Simulation summary

In2RuLi (Fm-3m) by HSE06 hybrid DFT -> lowest optical phonon frequency at Γ (imaginary shown as negative) 147.3 cm⁻¹
Sr4SbNTe (Cmcm) by HSE06 + SOC -> ratio of electrical conductivity to relaxation time at 600 K without doping 8.2e-05 ×10¹⁸ per Ω m s, ratio of electrical conductivity to relaxation time at 900 K without doping 0.0054 ×10¹⁸ per Ω m s
Sn4As3Se(101) slab (I4/mmm) by GGA-PBEsol -> surface energy σ 0.48 J m⁻²
AlPd2Ba2 (R-3m) by r²SCAN+rVV10 -> imaginary dielectric function ε2 (interband only) at 0.5 eV 60, imaginary dielectric function ε2 (interband only) at 0.75 eV 33, imaginary dielectric function ε2 (interband only) at 1 eV 19, imaginary dielectric function ε2 (interband only) at 1.25 eV 16, imaginary dielectric function ε2 (interband only) at 1.5 eV 12, imaginary dielectric function ε2 (interband only) at 2 eV 6.8